MnWO4(SeO3) in R-3m, No. 166
functional: r2SCAN+U+rVV10
total magnetic moment: 0.00 μB/formula unit

CaPbTe2 in P4/mmm, No. 123
functional: DFT-r2SCAN
total magnetic moment: 0.00 μB/formula unit

NiMn in R-3m, No. 166
functional: DFT-r2SCAN
remark: another spin order may be lower
total magnetic moment: 4.1 μB/formula unit

Li5Mg3MoO8F in R3, No. 146
functional: DFT-r2SCAN
total magnetic moment: 0.00 μB/formula unit

IrIBr2 in C2/m
functional: r2SCAN+rVV10
total magnetic moment: 0.00 μB/formula unit

BaSr2AlP3 in Cmce, No. 64
functional: r2SCAN+rVV10
total magnetic moment: 0.00 μB/formula unit

TiV2Sn in Ama2
functional: DFT-r2SCAN
total magnetic moment: 0.00 μB/formula unit

MgScZr2O5N in P1, No. 1
functional: DFT-r2SCAN
total magnetic moment: 0.00 μB/formula unit

Ag2TaNbO6 in C2/m, No. 12
functional: DFT-r2SCAN
total magnetic moment: 0.00 μB/formula unit

Ir3Ge4Si3 in Im-3m, No. 229
functional: DFT-PBE
total magnetic moment: 0.00 μB/formula unit

Sc2InN in P6_3/mmc, No. 194
functional: DFT-HSE06
total magnetic moment: 0.00 μB/formula unit

Cr2Ag2SbS6 in C2/m, No. 12
functional: TM
remark: other calculations of this phase find no net moment
total magnetic moment: 5.00 μB/formula unit

Pd2CoIn in P4/mmm, No. 123
functional: r2SCAN+rVV10
remark: another spin order may be lower
total magnetic moment: 1.96 μB/formula unit

ScSn2 in I4_1/amd, No. 141
functional: DFT-r2SCAN
total magnetic moment: 0.00 μB/formula unit

Ti2SiAs3 in P-4m2
functional: DFT-r2SCAN
total magnetic moment: 0.00 μB/formula unit

Nb4ZnSi in P4/mcc, No. 124
functional: DFT-r2SCAN
total magnetic moment: 0.00 μB/formula unit

Fe13Co3 in Amm2, No. 38
functional: DFT-r2SCAN
total magnetic moment: 39.8 μB/formula unit

Lu2Co2AlSi3 in Cm, No. 8
functional: DFT-r2SCAN
total magnetic moment: 0.00 μB/formula unit

Sr8AuGa2 in Cm
functional: DFT-r2SCAN
total magnetic moment: 0.76 μB/formula unit

Ca2CdNiO6 in P4/mmm, No. 123
functional: BLYP
remark: another spin order may be lower
total magnetic moment: 1.66 μB/formula unit

CsCoO2 in P-1, No. 2
functional: r2SCAN+U
total magnetic moment: 0.00 μB/formula unit

Be(OH)F in C2
functional: DFT-r2SCAN
total magnetic moment: 0.00 μB/formula unit

cesium fluoroborate in P4/n, No. 85
functional: DFT-HSE06
total magnetic moment: 0.00 μB/formula unit

HFeSe2 in Pnnm, No. 58
functional: DFT-PBEsol
remark: another spin order may be lower
total magnetic moment: 0.76 μB/formula unit

Sr2NiSn2O7 in P-421m
functional: DFT-r2SCAN
total magnetic moment: 0.00 μB/formula unit

KTmZrSe4 in P2/c
functional: r2SCAN+rVV10
remark: 4f moments left out
total magnetic moment: 0.00 μB/formula unit

MgBeSi2P4 in Pc
functional: HSEsol
total magnetic moment: 0.00 μB/formula unit

CaZn2Te3 in Cc, No. 9
functional: r2SCAN+rVV10
total magnetic moment: 0.00 μB/formula unit

WCo3 in I4/mmm, No. 139
functional: PBEsol+SOC
remark: other calculations of this phase find no net moment
total magnetic moment: 1.60 μB/formula unit

Cs2LiMnO4 in Cmc2_1, No. 36
functional: r2SCAN+U
remark: the magnetic order is undecided
total magnetic moment: 0.00 μB/formula unit

HgMn3Se3Te in P3m1
functional: M06-SX
remark: not the ground state
total magnetic moment: 15.00 μB/formula unit

Fe5Te4 in I4/m, No. 87
functional: DFT-HSE06
remark: other calculations of this phase find no net moment
total magnetic moment: 14.04 μB/formula unit